Simulation summary

1. CdBeTe2 (Pmn21): r²SCAN + SOC intrinsic carrier density at 900 K 8.5e+14 per cm³
2. AgCuAl2Te2Se2 (C2): r²SCAN+rVV10 bulk modulus K 60 GPa
3. MgNi2O3 (P-3m1): r²SCAN+U shifted to the HSE06 gap RI (long-wavelength limit) 1.99, high-frequency dielectric constant ε∞ 3.98, n at 589 nm 2.04, long-wavelength Δn 0.000, Δn at 589 nm 0.001, Abbe value 32
4. C10H8N2O (P-1): r²SCAN+rVV10 elastic modulus c44 5.0 GPa, elastic modulus c55 3.6 GPa, elastic modulus c66 2.4 GPa, elastic modulus c14 -0.2 GPa, elastic modulus c15 -0.8 GPa, elastic modulus c16 -2.0 GPa
5. β-gallia, C replacing O adjacent to C replacing O: PBE0 binding energy of the complex (energy released on pairing) for C_O[0] + C_O[+1] -> (C_O-C_O)[+1] 3.22 eV, binding energy of the complex (energy released on pairing) for C_O[-1] + C_O[0] -> (C_O-C_O)[-1] 2.95 eV, binding energy of the complex (energy released on pairing) for C_O[-1] + C_O[-1] -> (C_O-C_O)[-2] 3.15 eV
6. CuGaOS (P21/c): hybrid DFT (HSE06) calculated smallest direct band-gap energy Eg,dir 1.34 eV, calculated E_gap with SO coupling 1.33 eV
7. Cs3K(SeO3)2 (P-3m1): DFT (r2SCAN) calculated energy gap 4.62 eV
8. HfAuIn (F-43m): LAK electron band mass 0.45 m₀